Computed values

* Ge3 Ti13 (No. 25): r²SCAN plasma frequency 1.37 eV, rms Fermi velocity 1.21 ×10⁵ m/s, resistivity times mean free path 34.4 ×10⁻¹⁶ Ω m², lowest plasma frequency 1.22 eV, highest plasma frequency 1.56 eV, resistivity times mean free path along best axis 26.9 ×10⁻¹⁶ Ω m²
* La2Pt3GaGe4 (P-4m2): r²SCAN plasma frequency 4.54 eV, rms Fermi velocity 6.57 ×10⁵ m/s, resistivity times mean free path 16.4 ×10⁻¹⁶ Ω m², lowest plasma frequency 2.88 eV, highest plasma frequency 5.17 eV, resistivity times mean free path along best axis 13.0 ×10⁻¹⁶ Ω m²
* Al5 Fe1 (No. 51): r²SCAN plasma frequency 3.54 eV, rms Fermi velocity 4.86 ×10⁵ m/s, resistivity times mean free path 21.1 ×10⁻¹⁶ Ω m², lowest plasma frequency 2.51 eV, highest plasma frequency 4.46 eV, resistivity times mean free path along best axis 14.2 ×10⁻¹⁶ Ω m²
* Fe4 Hf1 Ir1 (No. 216): r²SCAN plasma frequency 3.42 eV, rms Fermi velocity 3.00 ×10⁵ m/s, resistivity times mean free path 14.0 ×10⁻¹⁶ Ω m², spin polarisation of current 21 %